First-principles data

RhPt2Ge3 [R-3c, #167] by r²SCAN -> per-atom electron population of the occupied Rh(4d) states 8.4, Rh 4d-band center vs. E_F (occupied states) -2.92 eV, per-atom electron population of the occupied Pt(5d) states 8.9, Pt 5d-band center vs. E_F (occupied states) -4.25 eV, per-atom electron population of the occupied Ge(4s) states 1.5, Ge 4s-band center vs. E_F (occupied states) -9.23 eV
CsRbCdSn [P21/m] by r²SCAN -> per-atom electron population of the occupied Sn(5s) states 1.7, centroid of the occupied Sn 5s PDOS (E_VBM = 0) -6.23 eV, per-atom electron population of the occupied Sn(5p) states 3.9, centroid of the occupied Sn 5p PDOS (E_VBM = 0) -0.92 eV
shandite-type Ni3Sn2S2 [R-3m, #166] by r²SCAN -> per-atom electron population of the occupied Ni(3d) states 8.9, Ni 3d-band center vs. E_F (occupied states) -2.20 eV, per-atom electron population of the occupied Sn(5s) states 1.7, Sn 5s-band center vs. E_F (occupied states) -7.39 eV, per-atom electron population of the occupied Sn(5p) states 2.4, Sn 5p-band center vs. E_F (occupied states) -3.91 eV
La3Pt4Si4 [Immm, #71] by r²SCAN -> per-atom electron population of the occupied Si(3p) states 2.9, Si 3p-band center vs. E_F (occupied states) -3.38 eV
C20H22Cl2N2O6PdS2 [P-1, #2] by r²SCAN+rVV10 -> per-atom electron population of the occupied C(2p) states 2.8, centroid of the occupied C 2p PDOS (E_VBM = 0) -5.36 eV, per-atom electron population of the occupied O(2p) states 4.4, centroid of the occupied O 2p PDOS (E_VBM = 0) -4.06 eV, per-atom electron population of the occupied S(3p) states 3.1, centroid of the occupied S 3p PDOS (E_VBM = 0) -4.57 eV
hexagonal antiperovskite Ba3BiN by r²SCAN+rVV10 -> per-atom electron population of the occupied N(2p) states 4.7, centroid of the occupied N 2p PDOS (E_VBM = 0) -1.29 eV
Y2TeO6 [P21/c] by r²SCAN -> per-atom electron population of the occupied O(2p) states 5.0, centroid of the occupied O 2p PDOS (E_VBM = 0) -1.98 eV
Y2NiCu3Ga4 [P-4m2, #115] by r²SCAN -> per-atom electron population of the occupied Y(4d) states 2.1, Y 4d-band center vs. E_F (occupied states) -2.40 eV, per-atom electron population of the occupied Ni(3d) states 8.9, Ni 3d-band center vs. E_F (occupied states) -1.78 eV, per-atom electron population of the occupied Cu(3d) states 9.7, Cu 3d-band center vs. E_F (occupied states) -3.52 eV
Zr2Pd2In [P4/mbm, #127] by r²SCAN -> per-atom electron population of the occupied Zr(4d) states 2.9, Zr 4d-band center vs. E_F (occupied states) -2.42 eV, per-atom electron population of the occupied Pd(4d) states 9.2, Pd 4d-band center vs. E_F (occupied states) -3.97 eV, per-atom electron population of the occupied In(5s) states 1.2, In 5s-band center vs. E_F (occupied states) -6.01 eV
Mg4Pd2Pt [R-3m, #166] by r²SCAN -> per-atom electron population of the occupied Pd(4d) states 9.7, Pd 4d-band center vs. E_F (occupied states) -3.14 eV, per-atom electron population of the occupied Pt(5d) states 9.5, Pt 5d-band center vs. E_F (occupied states) -3.21 eV
RbPoO2(OH) [P-1, #2] by r²SCAN -> per-atom electron population of the occupied H(1s) states 0.3, centroid of the occupied H 1s PDOS (E_VBM = 0) -5.44 eV
Ba3AgRu2O9 [P-3m1, #164] by r²SCAN -> per-atom electron population of the occupied O(2p) states 5.0, O 2p-band center vs. E_F (occupied states) -2.89 eV
C2H3N3S [P21/c, #14] by r²SCAN+rVV10 -> per-atom electron population of the occupied S(3p) states 3.9, centroid of the occupied S 3p PDOS (E_VBM = 0) -3.70 eV
TiFe2B4 [Immm, #71] by r²SCAN -> per-atom electron population of the occupied Ti(3d) states 2.9, Ti 3d-band center vs. E_F (occupied states) -3.48 eV, per-atom electron population of the occupied Fe(3d) states 6.7, Fe 3d-band center vs. E_F (occupied states) -3.32 eV, per-atom electron population of the occupied B(2p) states 2.7, B 2p-band center vs. E_F (occupied states) -5.43 eV
(NH4)2NbOF5 [C2/c, #15] by r²SCAN+rVV10 -> per-atom electron population of the occupied O(2p) states 4.7, centroid of the occupied O 2p PDOS (E_VBM = 0) -0.59 eV, per-atom electron population of the occupied F(2p) states 5.6, centroid of the occupied F 2p PDOS (E_VBM = 0) -2.17 eV
Tl2OsCl4F2 [C2/m, #12] by r²SCAN+rVV10 -> per-atom electron population of the occupied Tl(6s) states 1.9, centroid of the occupied Tl 6s PDOS (E_VBM = 0) -3.92 eV, per-atom electron population of the occupied Tl(6p) states 0.5, centroid of the occupied Tl 6p PDOS (E_VBM = 0) -3.81 eV, per-atom electron population of the occupied Os(5d) states 5.8, centroid of the occupied Os 5d PDOS (E_VBM = 0) -3.55 eV